First-principles data

[r²SCAN+rVV10] amorphous C-Si-N (12 at.% Si and 10 at.% N, balance C, 2.851 g/cm3) (remark: a learned potential made the glass; the alloy has partly unmixed): scalar pressure P = 7.3 GPa
[r²SCAN+rVV10] amorphous C-B-Si (35 at.% B and 10 at.% Si, balance C, 2.907 g/cm3) (remark: a learned potential made the glass): scalar pressure P = 9.7 GPa
[r²SCAN+rVV10] amorphous H48Si30N22 at 2.353 g/cm³ (remark: a learned potential made the glass; the glass is under strong stress): scalar pressure P = 10.9 GPa
[r²SCAN+rVV10] amorphous H0.43Si0.3N0.17O0.1 (2.040 g/cm3) (remark: a learned potential made the glass): scalar pressure P = 2.7 GPa
[r²SCAN+rVV10] amorphous B-N (40 at.% N, balance B, 2.518 g/cm3) (remark: a learned potential made the glass): scalar pressure P = 2.2 GPa